Computed values

We ran r2SCAN on Nb3VRu4 (P4/mmm) and found that its average Bader charge of Nb is 1.08 e, its average Bader charge of V is 1.15 e and its average Bader charge of Ru is -1.10 e. We ran r2SCAN on cubic Li2ZnGa (F-43m) and found that its average Bader charge of Li is 0.84 e, its average Bader charge of Zn is -0.69 e and its average Bader charge of Ga is -1.00 e. We ran r2SCAN on orthorhombic Y11Pd4Zn9 (Cmmm) and found that its average Bader charge of Y is 1.53 e, its average Bader charge of Pd is -1.60 e and its average Bader charge of Zn is -1.16 e. We ran r2SCAN on cubic YbNi4Tl (F-43m) and found that its average Bader charge of Yb is 1.36 e, its average Bader charge of Ni is -0.32 e and its average Bader charge of Tl is -0.07 e. When rhombohedral MgCo3Si7 (R-3c) is calculated with r2SCAN, the average Bader charge of Mg is 1.67 e, the average Bader charge of Co is -0.92 e and the average Bader charge of Si is 0.16 e. We ran r2SCAN on tetragonal Ba9In4H (I4/m) and found that its average Bader charge of Ba is 0.98 e, its average Bader charge of In is -2.02 e and its average Bader charge of H is -0.79 e. We ran r2SCAN on tetragonal Ca2CuAl7 (P-4m2) and found that its average Bader charge of Ca is 1.36 e and its average Bader charge of Cu is -1.10 e. We ran r2SCAN on BaRh3Cu2 (P6/mmm) and found that its average Bader charge of Ba is 1.23 e, its average Bader charge of Rh is -0.42 e and its average Bader charge of Cu is 0.01 e. When orthorhombic La3Ag4Sn2Ge2 (Immm) is calculated with r2SCAN, the average Bader charge of La is 1.51 e, the average Bader charge of Ag is -0.45 e, the average Bader charge of Sn is -0.41 e and the average Bader charge of Ge is -0.96 e. When monoclinic Tl4Sb2S5 (Cm) is calculated with r2SCAN+rVV10, the average Bader charge of Tl is 0.58 e, the average Bader charge of Sb is 1.14 e and the average Bader charge of S is -0.92 e. We ran r2SCAN on tetragonal Cu2SeS (I-42d) and found that its average Bader charge of Cu is 0.58 e, its average Bader charge of Se is -0.47 e and its average Bader charge of S is -0.69 e. We ran r2SCAN+U+rVV10 on monoclinic Cs2KCu2Cl6 (C2/m) and found that its average Bader charge of Cs is 0.88 e, its average Bader charge of K is 0.85 e, its average Bader charge of Cu is 0.75 e and its average Bader charge of Cl is -0.69 e. We ran r2SCAN+U on trigonal RbInUCl6 (P-31c) and found that its average Bader charge of Rb is 0.90 e, its average Bader charge of In is 0.83 e, its average Bader charge of U is 2.44 e and its average Bader charge of Cl is -0.69 e. We ran r2SCAN on monoclinic Ca2Cu2Ag (C2/c) and found that its average Bader charge of Ca is 1.33 e, its average Bader charge of Cu is -0.81 e and its average Bader charge of Ag is -1.04 e. When Pd2Pt4Sb (P1) is calculated with r2SCAN, the average Bader charge of Pd is 0.00 e, the average Bader charge of Pt is -0.25 e and the average Bader charge of Sb is 0.99 e. We ran r2SCAN on tetragonal SmPt3B (P4mm) and found that its average Bader charge of Sm is 1.78 e, its average Bader charge of Pt is -0.71 e and its average Bader charge of B is 0.35 e. When monoclinic C12H18O5 (Pc) is calculated with r2SCAN+rVV10, the average Bader charge of C is 0.36 e, the average Bader charge of H is 0.09 e and the average Bader charge of O is -1.18 e. When hexagonal LiPrSn (P6_3mc) is calculated with r2SCAN, the average Bader charge of Li is 0.84 e, the average Bader charge of Pr is 1.38 e and the average Bader charge of Sn is -2.22 e. When Ca4InN (Cmcm) is calculated with r2SCAN+rVV10, the average Bader charge of Ca is 1.27 e, the average Bader charge of In is -2.96 e and the average Bader charge of N is -2.10 e. When C13H10N2O6S (P-1) is calculated with r2SCAN+rVV10, the average Bader charge of C is 0.16 e, the average Bader charge of H is 0.20 e, the average Bader charge of O is -1.03 e, the average Bader charge of N is -0.54 e and the average Bader charge of S is 3.20 e. When tetragonal Nb2PdAu (P4/mmm) is calculated with r2SCAN, the average Bader charge of Nb is 0.93 e, the average Bader charge of Pd is -0.74 e and the average Bader charge of Au is -1.12 e. We ran r2SCAN on Sc3Au2Zn7 (R-3m) and found that its average Bader charge of Sc is 1.53 e, its average Bader charge of Au is -0.99 e and its average Bader charge of Zn is -0.37 e. When tetragonal Fr5AuO2Te (P4/mmm) is calculated with r2SCAN+rVV10, the average Bader charge of Fr is 0.77 e, the average Bader charge of Au is 0.06 e, the average Bader charge of O is -1.25 e and the average Bader charge of Te is -1.42 e. We ran r2SCAN on monoclinic Ca2NiGa3 (Cm) and found that its average Bader charge of Ca is 1.35 e, its average Bader charge of Ni is -0.82 e and its average Bader charge of Ga is -0.62 e. When hexagonal Ba2IrO6 (P6_3mc) is calculated with r2SCAN, the average Bader charge of Ba is 1.65 e, the average Bader charge of Ir is 2.53 e and the average Bader charge of O is -0.97 e. We ran r2SCAN on monoclinic LaFe3Al9 (C2/m) and found that its average Bader charge of La is 1.25 e, its average Bader charge of Fe is -1.71 e and its average Bader charge of Al is 0.43 e. We ran r2SCAN+rVV10 on monoclinic Ta2NbSe6 (C2/m) and found that its average Bader charge of Ta is 1.76 e, its average Bader charge of Nb is 1.43 e and its average Bader charge of Se is -0.83 e. When tetragonal Nb5VRu2 (I4/mmm) is calculated with r2SCAN, the average Bader charge of Nb is 0.51 e, the average Bader charge of V is 0.35 e and the average Bader charge of Ru is -1.45 e. We ran r2SCAN+rVV10 on Hg3H2As2O8 (C2/c) and found that its average Bader charge of Hg is 0.84 e, its average Bader charge of H is 0.66 e, its average Bader charge of As is 2.82 e and its average Bader charge of O is -1.18 e. We ran r2SCAN on monoclinic Ti2RuS4 (C2/m) and found that its average Bader charge of Ti is 1.69 e, its average Bader charge of Ru is 0.61 e and its average Bader charge of S is -0.99 e. We ran r2SCAN on orthorhombic BaCu7Zn5 (Imm2) and found that its average Bader charge of Ba is 1.19 e, its average Bader charge of Cu is -0.15 e and its average Bader charge of Zn is -0.03 e. When triclinic Ti5V(PO4)6 (P1) is calculated with r2SCAN+U, the average Bader charge of Ti is 2.15 e, the average Bader charge of V is 2.07 e, the average Bader charge of P is 3.90 e and the average Bader charge of O is -1.51 e.